B₃N₂P (#119); DFT (PBEsol); calculated density 3.330 g/cm^3; mean nearest-neighbour distance 1.669 Å; lattice parameter along the a axis 2.772 Å; length of lattice vector c 11.86 Å; mean P-site bond distance (CN = 4) 1.866 Å
TiFe₂NiO₆ (#74); r2SCAN+U; calculated density 4.78 g/cm^3; ΔE vs. competing phases 80 meV/atom
Ir₃ScC (#221); r2SCAN meta-GGA; calculated density 15.17 g/cm^3; cohesive energy per atom 6.87 eV per atom; density of states at the Fermi level 0.36 per eV per atom
SrBr2 (Pnma); r2SCAN+rVV10; calculated density 4.02 g/cm^3; ΔE vs. competing phases 12 meV/atom; cohesive energy per atom 4.05 eV per atom; vs observed: SrBr2 (P4/n): cohesive energy = 3.81 eV per atom; SrBr2 (tetragonal, P4/n): density = 4.216 g/cm³ (298 K)
monobasic potassium phosphate (#43); DFT (PBE); calculated density 2.19 g/cm^3; ΔE vs. competing phases -18 meV/atom; cohesive energy per atom 4.51 eV per atom; vs observed: KH2PO4 (tetragonal, I-42d): density = 2.3325 g/cm³
La3Si2O8Cl (C2/c); r2SCAN meta-GGA; calculated density 5.08 g/cm^3; ΔE vs. competing phases -11 meV/atom; cohesive energy per atom 6.73 eV per atom
Na₄Al₃Si₃O₁₄ (#1); r2SCAN meta-GGA; calculated density 2.75 g/cm^3; ΔE vs. competing phases 64 meV/atom; cohesive energy per atom 5.53 eV per atom
Ir₂BaGeSi (#129); r2SCAN meta-GGA; calculated density 9.90 g/cm^3; ΔE vs. competing phases 30 meV/atom; cohesive energy per atom 5.76 eV per atom; density of states at the Fermi level 0.21 per eV per atom
V₂CO (#166), nonmagnetic calculation; r2SCAN meta-GGA; calculated density 5.89 g/cm^3; cohesive energy per atom 6.27 eV per atom; density of states at the Fermi level 0.47 per eV per atom
Al₂SbP (#115); DFT (PBEsol); calculated density 3.494 g/cm^3; mean nearest-neighbour distance 2.473 Å; P–neighbour distance averaged over the 4 closest atoms 2.424 Å; Sb–neighbour distance averaged over the 4 closest atoms 2.617 Å
calcium bismuth tantalate (#42); r2SCAN meta-GGA; calculated density 8.29 g/cm^3; ΔE vs. competing phases 34 meV/atom; cohesive energy per atom 6.01 eV per atom
CdSbS₂Cl (#62); r2SCAN+rVV10; calculated density 4.76 g/cm^3; ΔE vs. competing phases -22 meV/atom; cohesive energy per atom 3.09 eV per atom
chlorocyanogen (#59); r2SCAN+D4; calculated density 1.72 g/cm^3; ΔE vs. competing phases 455 meV/atom
W₂Si (#140); r2SCAN meta-GGA; calculated density 15.20 g/cm^3; ΔE vs. competing phases 19 meV/atom; cohesive energy per atom 7.00 eV per atom; density of states at the Fermi level 0.54 per eV per atom
NaBaAu2Sb2 (P-3m1); r2SCAN+rVV10; calculated density 8.06 g/cm^3; cohesive energy per atom 3.45 eV per atom; density of states at the Fermi level 0.47 per eV per atom
BaSnP₂O₈ (#148); r2SCAN meta-GGA; calculated density 4.70 g/cm^3; ΔE vs. competing phases -29 meV/atom; cohesive energy per atom 5.49 eV per atom; vs observed: BaSnP2O8 (C2/m): density = 4.369 g/cm³ (single crystal, 298 K, X-ray density, single-crystal X-ray diffraction)
dihafnium silicide (#140); DFT (PBEsol); calculated density 11.73 g/cm^3; mean nearest-neighbour distance 2.706 Å; lattice parameter along the a axis 6.511 Å; length of lattice vector c 5.143 Å; mean Si-site bond distance (CN = 10) 2.733 Å; vs observed: density = 11.685 g/cm³ (X-ray), a = 6.48, c = 5.21 Å (tetragonal)
lead monoselenide (#194); r2SCAN+rVV10; calculated density 6.72 g/cm^3; ΔE vs. competing phases 158 meV/atom; cohesive energy per atom 3.41 eV per atom; vs observed: PbSe (Fm-3m): density = 8.1 g/cm³ (300 K), cohesive energy = 523 kJ/mol, or 2.71 eV per atom (heats of formation)
TiW2O6 (P42/mnm); DFT (PBEsol); calculated density 8.75 g/cm^3; density of states at the Fermi level 0.37 per eV per atom
FeMn₃Ti₂ (#194); r2SCAN meta-GGA; calculated density 6.65 g/cm^3; cohesive energy per atom 4.05 eV per atom; density of states at the Fermi level 0.70 per eV per atom
beta-Fe₂O₅P; r2SCAN+rVV10; calculated density 4.17 g/cm^3; ΔE vs. competing phases -37 meV/atom; cohesive energy per atom 5.49 eV per atom; density of states at the Fermi level 0.10 per eV per atom; vs observed: Fe2O5P (α, Pnma): density = 4.039 g/cm³ (single crystal)
Al₂CuRh (#123); r2SCAN meta-GGA; calculated density 6.99 g/cm^3; ΔE vs. competing phases 56 meV/atom; cohesive energy per atom 4.83 eV per atom; density of states at the Fermi level 0.27 per eV per atom
Na2LiTaO4 (P2/c); DFT (PBE); calculated density 5.40 g/cm^3; ΔE vs. competing phases -48 meV/atom; cohesive energy per atom 5.40 eV per atom
PoTe (#225); r2SCAN+rVV10; calculated density 8.18 g/cm^3; ΔE vs. competing phases 35 meV/atom; cohesive energy per atom 2.45 eV per atom; density of states at the Fermi level 0.55 per eV per atom